First-principles data

When SrSiO3 (Pna21) is calculated with r²SCAN, the mean phonon frequency (Sr) is 141 cm-1, the mean phonon frequency (Si) is 592 cm-1 and the mean phonon frequency (O) is 478 cm-1. We ran r2SCAN+U+rVV10 on NiSO4 (P21/m) and found that its mean phonon frequency (Ni) is 206 cm-1, its mean phonon frequency (S) is 673 cm-1 and its mean phonon frequency (O) is 527 cm-1. We ran r2SCAN+U+rVV10 on tetragonal Cs2CuMnCl6 (P4/nmm) and found that its mean phonon frequency (Cs) is 65 cm-1, its mean phonon frequency (Cu) is 137 cm-1, its mean phonon frequency (Mn) is 151 cm-1 and its mean phonon frequency (Cl) is 152 cm-1. We ran r2SCAN+rVV10 on rhombohedral tin sesquioxide (R-3) and found that its mean phonon frequency (Sn) is 173 cm-1 and its mean phonon frequency (O) is 433 cm-1.